Simulation summary

| Crystal | Space group | Method | Result |
|---|---|---|---|
| Mg2HfPd8 | C2/m, monoclinic | r²SCAN | zz component of the Mg electric-field-gradient tensor in its principal axis system -0.40 ×10²¹ V/m²; magnesium electric field gradient (EFG) asymmetry parameter 0.58; magnitude of CQ(Mg) 1.93 MHz; max. NQR freq. (Mg) 0.547 MHz; zz component of the Hf electric-field-gradient tensor in its principal axis system 2.72 ×10²¹ V/m²; hafnium electric field gradient (EFG) asymmetry parameter 0.80 |
| Mg3TiZn8 | P3m1, trigonal | r²SCAN | C11 153 GPa; C12 54.3 GPa; C13 42.8 GPa; C33 161 GPa; C44 48.7 GPa; C14 -3.9 GPa |